Computed values

Q: What does r2SCAN + spin-orbit coupling give for holes in InGeTaO6 (P-31c)?
A: The Seebeck coefficient at 900 K (doping 1e+18 per cm³) is 881 μV/K, the Seebeck coefficient at 900 K (doping 1e+19 per cm³) is 683 μV/K, the Seebeck coefficient at 900 K (doping 1e+20 per cm³) is 484 μV/K and the Seebeck coefficient at 900 K (doping 1e+21 per cm³) is 286 μV/K.

Q: What does r2SCAN + spin-orbit coupling give for holes in wadeite-type Rb$_2$TiSi$_3$O$_9$?
A: The Seebeck coefficient at 900 K (doping 1e+18 per cm³) is 858 μV/K, the Seebeck coefficient at 900 K (doping 1e+19 per cm³) is 659 μV/K, the Seebeck coefficient at 900 K (doping 1e+20 per cm³) is 461 μV/K and the Seebeck coefficient at 900 K (doping 1e+21 per cm³) is 263 μV/K.

Task: estimate the HSE06 + spin-orbit coupling result for holes in Ir2S3 (Pbcn).
Answer: Seebeck coefficient at 900 K (doping 1e+18 per cm³) 663 μV/K, Seebeck coefficient at 900 K (doping 1e+19 per cm³) 466 μV/K, Seebeck coefficient at 900 K (doping 1e+20 per cm³) 278 μV/K and Seebeck coefficient at 900 K (doping 1e+21 per cm³) 132 μV/K

Q: What does HSE06 + spin-orbit coupling give for holes in Pb2Te3 (C2/c)?
A: The Seebeck coefficient at 900 K (doping 1e+18 per cm³) is 3 μV/K, the Seebeck coefficient at 900 K (doping 1e+19 per cm³) is 162 μV/K, the Seebeck coefficient at 900 K (doping 1e+20 per cm³) is 261 μV/K and the Seebeck coefficient at 900 K (doping 1e+21 per cm³) is 97 μV/K.